monoclinic Na2(OH)I (P21/m, #11)
functional: r²SCAN
Vzz(O): 13.0 ×10²¹ V/m²
asymmetry parameter of the electric field gradient at O: 0.09
magnitude of the O quadrupole coupling constant: 8.06 MHz
highest pure quadrupole resonance frequency of oxygen: 2.41 MHz
Vzz(H): 4.46 ×10²¹ V/m²
asymmetry parameter of the electric field gradient at H: 0.01

monoclinic HfTi3Si4 (hafnium titanium silicide) (Pm, #6)
functional: HSE06
bandgap calculated with spin–orbit coupling (SOC): 0.00 eV

rhombohedral Zr3Fe8Cu intermetallic (R3m, #160)
functional: r²SCAN
resistivity × MFP, worst axis: 22.6 ×10⁻¹⁶ Ω m²
current spin polarization: 33 %

cubic Y4Ga12Ge (yttrium gallium germanide) (Im-3m, #229)
functional: r²SCAN
bare plasma frequency ωpl: 4.34 eV
rms band velocity at the Fermi level: 4.97 ×10⁵ m/s
ρλ: 15.2 ×10⁻¹⁶ Ω m²

triclinic C16H12Cl2CoN8 (P-1, #2)
functional: r2SCAN+rVV10
stiffness coefficient c45: 1.0 GPa
stiffness coefficient c46: -0.1 GPa
stiffness coefficient c56: 0.0 GPa

Ba3CrPu2O9 (P3m1)
functional: r2SCAN+U
nearest-neighbour bond length d(Cr–O): 1.99 Å
nearest-neighbour bond length d(Pu–O): 2.13 Å
nearest-neighbour bond length d(Ba–O): 2.93 Å

rhombohedral Fr2AlTe3O12 (R-3m, #166)
functional: r²SCAN
Fermi-level density of states: 0.30 per eV per atom

rhombohedral Ag3Bi3MnSe8 (silver bismuth manganese selenide) (R-3m, #166)
functional: r2SCAN+rVV10
1D u_rms(Ag) at 298 K: 0.134 Å
1D u_rms(Bi) at 298 K: 0.113 Å
1D u_rms(Mn) at 298 K: 0.109 Å
1D u_rms(Se) at 298 K: 0.125 Å

LuAl3O6 (P21/c), no spin
functional: r²SCAN
computed bandgap: 6.12 eV

W4ReS9Te (Cm)
functional: LDA
net spin moment: 0.00 μ_B/atom

monoclinic NiSc2O5 (nickel scandium oxide) (C2/c, #15)
functional: r2SCAN+U
E_f: -2.64 eV/atom

CaGaB3O7 (Cmme)
functional: r2SCAN shifted to the HSE06 gap
direct optical absorption onset E_onset at 1 μm⁻¹: 7.09 eV
computed onset energy in excess of the band gap Eg: 0.34 eV
direct optical absorption onset E_onset at 10 μm⁻¹: 8.59 eV
α at 589 nm (direct transitions only): 0.00 per μm
ideal solar conversion efficiency of a 0.5 micron thick PV cell without phonon-assisted absorption: 0.0 %